First-principles data

DFT-r2SCAN run on BaTa4O6(101) [P4/mmm, tetragonal], top layer O (out of TaO2), then TaO (out of TaO2) and BaTa finished: electron work function = 3.30 eV
DFT-HSE06 run on Pb2AuNpO8 [C2/m, monoclinic] finished: calculated electronic band gap = 0.00 eV
DFT-HSE06 run on Cd2HgSeTe2 [Cm, monoclinic], +2.25% shear deformation between [001] and [010] finished: softest optical mode frequency at q = 0 (negative if unstable) = 30.02 1/cm
DFT-r2SCAN run on Sr2Rh3PtSb4 [P-4m2, tetragonal] finished: product of resistivity and electron mean free path along the least favourable axis = 46.3 ×10⁻¹⁶ Ω m²
r2SCAN + SOC run on MgZn2O3 [Cc], holes finished: thermopower at 300 K for a doping level of 1e+18 cm⁻³ = 691 μV K⁻¹, thermopower at 300 K for a doping level of 1e+19 cm⁻³ = 494 μV K⁻¹, thermopower at 300 K for a doping level of 1e+20 cm⁻³ = 304 μV K⁻¹, thermopower at 300 K for a doping level of 1e+21 cm⁻³ = 142 μV K⁻¹
DFT-r2SCAN run on Pd8Si2Se [C2/m, monoclinic] finished: free-carrier plasma frequency = 4.13 eV, root mean square (RMS) electron velocity on the Fermi surface = 5.58 ×10⁵ m/s, ρλ = 16.9 ×10⁻¹⁶ Ω m², ħω_p,min = 3.23 eV, largest principal plasma frequency = 4.55 eV, ρλ product along the best axis = 14.1 ×10⁻¹⁶ Ω m²
DFT-r2SCAN run on TiRuIrAl [F-43m, cubic], at T = 600 K finished: frequency below which phonons contribute 50% of κL in 100 nm grains = 110 1/cm, frequency below which phonons contribute 90% of κL in 100 nm grains = 290 1/cm
DFT-r2SCAN run on Hf2Rh4Pt2B [I4/mmm, tetragonal] finished: calculated electronic band gap = 0.00 eV
DFT-r2SCAN run on Ag3PbBr2F6 [C2/m, monoclinic] finished: mean Ag Bader volume = 18.9 Å^3, mean Pb Bader volume = 13.5 Å^3, mean Br Bader volume = 30.2 Å^3, mean F Bader volume = 15.2 Å^3
DFT-r2SCAN run on TiOsP [P-62m, hexagonal] finished: free-carrier plasma frequency = 2.77 eV, root mean square (RMS) electron velocity on the Fermi surface = 2.16 ×10⁵ m/s, ρλ = 15.6 ×10⁻¹⁶ Ω m², ħω_p,min = 1.85 eV, largest principal plasma frequency = 4.01 eV, ρλ product along the best axis = 7.99 ×10⁻¹⁶ Ω m²
DFT-r2SCAN run on Ac2IrO6 [P21/c] finished: hole mass along the b-axis = 3.6 m0, hole eff. mass (6° from bc-plane normal) = 15 m0, m* of holes at 6° from the c-axis = 29 m0
DFT-r2SCAN run on NiCuSn2 [P-3m1, trigonal] finished: formation energy = -0.11 eV per atom
r2SCAN+rVV10 run on BaSr2Te3 [P-3m1, trigonal], at T = 600 K finished: cubic-to-harmonic force ratio in percent at classical thermal displacements = 30, percent 4-phonon contribution to τ⁻¹ of heat-carrying phonons = 23, percentage of lattice thermal conductivity from wave-like tunnelling = 6
DFT-r2SCAN run on Ra2CaReO6 [Fm-3m] finished: magnetic polarization J = 0.077 T, spin polarisation P(EF) = 99 %
r2SCAN+U+rVV10 run on CsCaMn2Br8 [P-3, trigonal] finished: product of resistivity and electron mean free path along the least favourable axis = 94.9 ×10⁻¹⁶ Ω m², charge-current spin polarization Pj = 100 %
DFT-r2SCAN run on Ca3Ag3AsP2 [P-62m] finished: Ca-3d N(EF) per eV per Ca atom = 0.001, Ag-4d N(EF) per eV per Ag atom = 0.001, As-4s N(EF) per eV per As atom = 0.002, As-4p N(EF) per eV per As atom = 0.009, P-3p N(EF) per eV per P atom = 0.002
DFT-r2SCAN run on Fe3Al [Fm-3m, cubic] finished: mean atomic volume = 12.1 Å3/atom
r2SCAN and r2SCAN+rVV10 run on Mg3GeTe4 [I-42m] finished: ωLO,max = 280 1/cm
r2SCAN+DMFT at 600 K with a fixed double counting run on Ru3V2O10 [P42/mnm], double counting: fixed, bands: r2scan, kelvin: 600 finished: resistivity change with the assumed scattering rate scaled by 0.1 = 53 %
r2SCAN+rVV10 with HSE06 band edges run on orthorhombic Si2CN4(100) with a cubic LaTe(100) overlayer (remark: this method failed a lab check: a barrier's change between two metals on one substrate) finished: Schottky barrier height for electrons = 2.49 eV, Schottky barrier height for holes = 3.28 eV
DFT-r2SCAN run on NbMoPd6 [Pmm2] finished: K0 = 221 GPa
DFT-r2SCAN run on La4NiSn8(010) [Pmm2, orthorhombic], top layer a half-occupied layer of La2Sn4, then La2NiSn4 finished: electron work function = 3.28 eV
r2SCAN with HSE06 band edges run on Ag4SiO4 [P42/n, tetragonal], carbon replacing oxygen finished: number of singly occupied orbitals in the +1 charge state = 1, number of singly occupied orbitals in the -1 charge state = 1
r2SCAN+rVV10 run on BaYAgTeSe2 [Cmcm] finished: minimum silver–selenium bond distance d_min = 2.63 Å, minimum silver–tellurium bond distance d_min = 2.76 Å, minimum yttrium–selenium bond distance d_min = 2.93 Å, minimum barium–selenium bond distance d_min = 3.37 Å